Calculated properties

bismuth vanadate (010) (C2/c) with a HZO (001) (P21) [ferroelectric hafnia (100)] overlayer was studied in r²SCAN+rVV10, where its ideal work of separation (W_sep) equals 2.32 J/m2, its shortest nearest-neighbour distance across the interface equals 2.22 Å and its dipole-induced potential shift at the interface equals -0.0993 eV.
RbDyS2 (10-14) (R-3m) with a HfRu (111) (Pm-3m) overlayer was studied in r²SCAN+rVV10 (remark: this method failed a lab check: work of separation), where its ideal work of separation (W_sep) equals 1.63 J/m2.
cobalt sulfarsenide (100) (Pca21) with a sodium chloride (100) (Fm-3m) overlayer, lattice match 2 was studied in r²SCAN+rVV10, where its ideal work of separation (W_sep) equals 0.380 J/m2, its shortest nearest-neighbour distance across the interface equals 2.88 Å and its dipole-induced potential shift at the interface equals -0.417 eV.
Pnma ScAlO3(100) on Fm-3m CaO(100) was studied in r²SCAN+rVV10, where its ideal work of separation (W_sep) equals 0.997 J/m2, its shortest nearest-neighbour distance across the interface equals 2.01 Å and its dipole-induced potential shift at the interface equals 1.40 eV.
Ca4As2O (001) (I4/mmm) with a rubidium chloride (100) (Fm-3m) overlayer was studied in r²SCAN+rVV10, where its ideal work of separation (W_sep) equals 0.711 J/m2, its shortest nearest-neighbour distance across the interface equals 2.84 Å and its dipole-induced potential shift at the interface equals -1.40 eV.
BaMg2P2 (0001) (P-3m1) with a silicon carbide (110) (F-43m) overlayer was studied in r²SCAN+rVV10, where its ideal work of separation (W_sep) equals 1.38 J/m2, its shortest nearest-neighbour distance across the interface equals 2.07 Å and its dipole-induced potential shift at the interface equals 2.71 eV.
Cu3Al (021) (Pmmn) with a niobium monoxide (100) (Pm-3m) overlayer was studied in r²SCAN+rVV10, where its ideal work of separation (W_sep) equals 3.29 J/m2, its shortest nearest-neighbour distance across the interface equals 2.50 Å and its junction contact potential equals -1.70 eV.
Within r²SCAN+rVV10, I4/mmm Ba4Sb2O(001) on Aem2 Bi2TeO5(100) is found to have an ideal work of separation (W_sep) of 0.62 J/m2, a shortest nearest-neighbour distance across the interface of 2.64 Å and a dipole-induced potential shift at the interface of -0.37 eV.
Im-3m Nb(110) on I-4 ZnGa2Se4(100) was studied in r²SCAN+rVV10 (remark: this method failed a lab check: work of separation), where its ideal work of separation (W_sep) equals 2.06 J/m2.
CaPdF6 (01-12) (R-3) with a niobium diantimonide (001) (C2/m) overlayer was studied in r²SCAN+rVV10 (remark: this method failed a lab check: work of separation), where its ideal work of separation (W_sep) equals 4.36 J/m2.
platinum silicide (011) (Pnma) with a Zr3O (10-11) (R-3c) overlayer, lattice match 2 was studied in r²SCAN+rVV10, where its ideal work of separation (W_sep) equals 3.63 J/m2, its shortest nearest-neighbour distance across the interface equals 2.57 Å and its junction contact potential equals -1.30 eV.
R-3m CdCN2(01-12) on F-43m SiC(110) was studied in r²SCAN+rVV10, where its ideal work of separation (W_sep) equals 1.66 J/m2, its shortest nearest-neighbour distance across the interface equals 1.47 Å and its dipole-induced potential shift at the interface equals -1.08 eV.
Within r²SCAN+rVV10, copper gallium sulfide (101) (I-42d) with a lanthanum oxyfluoride (100) (P4/nmm) overlayer is found to have an ideal work of separation (W_sep) of 1.02 J/m2, a shortest nearest-neighbour distance across the interface of 1.85 Å and a dipole-induced potential shift at the interface of -2.66 eV.
beryllium sulfide (110) (F-43m) with a Ca3SiO (100) (Pnma) overlayer was studied in r²SCAN+rVV10, where its ideal work of separation (W_sep) equals 0.559 J/m2, its shortest nearest-neighbour distance across the interface equals 2.78 Å and its dipole-induced potential shift at the interface equals -1.44 eV.
AlGaN2 (010) (Pmc21) [wurtzite (10-10)] with an indium bismuthide (001) (P4/nmm) overlayer was studied in r²SCAN+rVV10 (remark: this method failed a lab check: work of separation), where its ideal work of separation (W_sep) equals 0.733 J/m2.
lithium zinc phosphide (110) (F-43m) with a BST50 (100) (I4mm) [perovskite (110)] overlayer was studied in r²SCAN+rVV10, where its ideal work of separation (W_sep) equals 1.18 J/m2, its shortest nearest-neighbour distance across the interface equals 1.92 Å and its dipole-induced potential shift at the interface equals -0.939 eV.
Within r²SCAN+rVV10, MgAl2C2 (10-11) (P-3m1) with an yttrium scandate (100) (Pnma) overlayer is found to have an ideal work of separation (W_sep) of 2.21 J/m2, a shortest nearest-neighbour distance across the interface of 1.79 Å and a dipole-induced potential shift at the interface of -0.352 eV.
P-3m1 Hf2N2S(0001) on 6H SiC(0001)A, fit 2 was studied in r²SCAN+rVV10, where its ideal work of separation (W_sep) equals 4.51 J/m2, its shortest nearest-neighbour distance across the interface equals 1.75 Å and its dipole-induced potential shift at the interface equals 1.54 eV.
copper indium sulfide (110) (I-42d) with a beryllium telluride (110) (F-43m) overlayer was studied in r²SCAN+rVV10, where its ideal work of adhesion equals 1.33 J/m2, its smallest atom-to-atom distance between the two slabs equals 2.07 Å and its dipole-induced energy shift at the interface equals -0.01 eV.
silver selenate (001) (Fddd) with a trititanium aluminide (0001) (P63/mmc) overlayer was studied in r²SCAN+rVV10 (remark: this method failed a lab check: work of separation), where its ideal work of separation (W_sep) equals 6.42 J/m2.
phosphorus (010) (Cmce) with a LaCd (110) (Pm-3m) overlayer was studied in r²SCAN+rVV10 (remark: this method failed a lab check: work of separation), where its ideal work of separation (W_sep) equals 1.30 J/m2.
the aluminum fluoride (11−20)/platinum (001) interface was studied in r²SCAN+rVV10 (remark: this method failed a lab check: a work of adhesion's change between two substrates), where its separation work equals 0.29 J/m2, its work of adhesion (capped at twice the metal surface energy) equals 0.29 J/m2 and its Young's contact angle equals 152 °.
hafnium oxide (001) (P42/nmc) with a disilicon dinitride oxide (110) (Cmc21) overlayer was studied in r²SCAN+rVV10, where its ideal work of separation (W_sep) equals 2.77 J/m2, its shortest nearest-neighbour distance across the interface equals 1.66 Å and its dipole-induced potential shift at the interface equals 0.429 eV.
zirconia (110) (Fm-3m) with a zinc diphosphide (001) (P43212) overlayer was studied in r²SCAN+rVV10, where its ideal work of separation (W_sep) equals 0.86 J/m2, its shortest nearest-neighbour distance across the interface equals 1.99 Å and its dipole-induced potential shift at the interface equals 1.47 eV.